Calculated properties

Q: What does r2SCAN meta-GGA give for rhombohedral AlGe2P (R3m, #160)?
A: The volume of the conventional unit cell (hexagonal axes) is 261.6 Å³, the number of atoms in the cell is 12 and the volume per atom is 21.80 Å³.

Q: What does r2SCAN meta-GGA give for TcOsB2 (P-6m2)?
A: The volume of the conventional unit cell is 41.36 Å³ and the number of formula units Z is 1.

Task: estimate the SCAN+rVV10 result for KNaCdS2 (I-4m2).
Answer: volume of the conventional unit cell 248.7 Å³ and number of formula units Z 2

Q: What does r2SCAN meta-GGA give for CaC2-type LuC2?
A: The volume of the conventional unit cell is 76.19 Å³ and the number of formula units Z is 2.

Task: estimate the r2SCAN meta-GGA result for tetragonal ZnPt2Pd (P4/mmm, #123).
Answer: volume of the conventional unit cell 58.52 Å³, number of formula units Z 1 and volume per atom 14.63 Å³

Task: estimate the HSE06 hybrid DFT result for tetragonal Be4HgS5 (I-4m2, #119).
Answer: volume of the conventional unit cell 324.2 Å³ and number of formula units Z 2

Task: estimate the PET-OMAD-S (machine-learned potential) result for A15 V3Si (Pm-3n).
Answer: volume of the conventional unit cell (Z = 2) 100.1 Å³ and volume per atom 12.52 Å³

Q: What does r2SCAN+D3(BJ) give for cubic Si3GeC4 (P-43m, #215)?
A: The volume of the conventional unit cell is 85.39 Å³ and the number of atoms in the cell is 8.

Task: estimate the r2SCAN+SOC result for ZrRh5Al4 (P4/mmm).
Answer: volume of the conventional unit cell (Z = 1) 140.5 Å³

Q: What does r2SCAN+rVV10 give for monoclinic In23MnAs8Se23Br (Cm, #8)?
A: The volume of the conventional unit cell is 3260 Å³, the number of formula units Z is 2 and the volume per atom is 29.11 Å³.

Task: estimate the GGA-PBEsol result for Y2Si2O7 (P21/m).
Answer: volume of the conventional unit cell 280.3 Å³ and number of formula units Z 2

Q: What does r2SCAN meta-GGA give for UMn2 (Cmcm)?
A: The volume of the conventional unit cell is 334.0 Å³, the number of atoms in the cell is 24 and the volume per atom is 13.92 Å³.

Q: What does r2SCAN meta-GGA give for monoclinic ScO(CO2)(OH) (C2/m, #12)?
A: The volume of the conventional unit cell is 360.6 Å³ and the number of atoms in the cell is 28.

Q: What does BEEF-vdW give for orthorhombic Hg3BeSe2Te2 (Cmm2, #35)?
A: The volume of the conventional unit cell (16 atoms) is 491.2 Å³.

Task: estimate the SevenNet-l3i5 (machine-learned potential) result for NaAuSe (Cmme).
Answer: volume of the conventional unit cell 401.7 Å³ and number of atoms in the cell 12

Q: What does GGA-PBEsol give for cubic BiAuCaBa (F-43m, #216)?
A: The volume of the conventional unit cell is 487.2 Å³ and the number of atoms in the cell is 16.